First-principles data

With HSE06 hybrid DFT, we obtain for rhombohedral LiBe₂AlO₄ [R3m] a computed least direct gap of 9.04 eV.

With HSE06 hybrid DFT, we obtain for monoclinic Rb₂PbSnBr₆ [P2₁/c] a computed least direct gap of 2.18 eV, a computed band gap with spin-orbit coupling of 1.52 eV and a computed least direct gap with spin-orbit coupling of 1.52 eV.

Calculations on K2BeTe2 [Ibam] with HSE06 hybrid DFT yield a computed least direct gap of 3.42 eV, a computed band gap with spin-orbit coupling of 3.12 eV and a computed least direct gap with spin-orbit coupling of 3.33 eV.

Calculations on orthorhombic MnPoO₃ [Pbca] with r2SCAN+U yield a computed least direct gap of 1.70 eV.

With HSE06 hybrid DFT, we obtain for monoclinic PbMnF₄ [C2/c] a computed least direct gap of 4.44 eV and a computed band gap with spin-orbit coupling of 4.04 eV.

Calculations on triclinic RbAg₂VCl₈ [P1̄] with HSE06 hybrid DFT yield a computed least direct gap of 0.71 eV.

With HSE06 hybrid DFT, we obtain for CaSn2O3 [Pnma] a computed least direct gap of 1.96 eV.

With HSE06 hybrid DFT, we obtain for wurtzite-stannite Cu₂HgGeS₄ a computed least direct gap of 1.19 eV. In the lab, it shows a band gap of 1.6 eV (high-temperature orthorhombic).

Calculations on orthorhombic C₈H₇N₃S₂ [P2₁2₁2₁] with HSE06 hybrid DFT yield a computed least direct gap of 2.89 eV and a computed band gap with spin-orbit coupling of 2.87 eV.

With HSE06 hybrid DFT, we obtain for triclinic C₂₀H₁₈O [P1̄] a computed least direct gap of 3.35 eV and a computed band gap with spin-orbit coupling of 3.27 eV.

Calculations on double perovskite Ba₂NiMoO₆ with r2SCAN meta-GGA yield a computed least direct gap of 2.31 eV.

Calculations on rhombohedral Zn₂In₂S₅ [R3m] (at the r2SCAN+rVV10 geometry) with LC-ωPBE yield a computed least direct gap of 5.32 eV. In the lab, Zn2In2S5 (R3m) shows a band gap of 2.65 eV (IIIa, 77 K, direct, E perpendicular to c, reflection).